r2SCAN+rVV10 with independent particles and HSE06's gap, at 589 nm gives KSn2Br5 in I4/mcm a birefringence at 589 nm, if that lies below the direct gap of 0.123 and a refractive index at 589 nm, if that lies below the direct gap of 2.38. r2SCAN with independent particles and HSE06's gap, at 589 nm predicts that RbCu2TaS4 (rubidium copper tantalum sulfide) in No. 40 has a birefringence at 589 nm, if that lies below the direct gap of 0.131 and a refractive index at 589 nm, if that lies below the direct gap of 2.40. r2SCAN+rVV10 with independent particles and HSE06's gap, at 589 nm gives Ca1 S4 Si1 Sn1 in No. 4 a birefringence at 589 nm, if that lies below the direct gap of 0.052 and a refractive index at 589 nm, if that lies below the direct gap of 2.79. r2SCAN+rVV10 with independent particles and HSE06's gap, at 589 nm gives CsBr2Cl in Pmc21 a birefringence at 589 nm, if that lies below the direct gap of 0.938 and a refractive index at 589 nm, if that lies below the direct gap of 2.21. r2SCAN with independent particles and HSE06's gap, at 589 nm predicts that B3AsSe6 in R-3 has a birefringence at 589 nm, if that lies below the direct gap of 0.341 and a refractive index at 589 nm, if that lies below the direct gap of 2.25. r2SCAN+rVV10 with independent particles and HSE06's gap, at 589 nm gives Cl4 F2 Pt1 Rb2 in No. 139 a birefringence at 589 nm, if that lies below the direct gap of 0.224 and a refractive index at 589 nm, if that lies below the direct gap of 1.85. r2SCAN+rVV10 with independent particles and HSE06's gap, at 589 nm predicts that C1 N4 Si2 in No. 41 has a birefringence at 589 nm, if that lies below the direct gap of 0.489 and a refractive index at 589 nm, if that lies below the direct gap of 1.86. r2SCAN with independent particles and HSE06's gap, at 589 nm gives Zn2Mo3O8 (zinc molybdenum oxide) in No. 198 a birefringence at 589 nm, if that lies below the direct gap of 0.000 and a refractive index at 589 nm, if that lies below the direct gap of 3.11.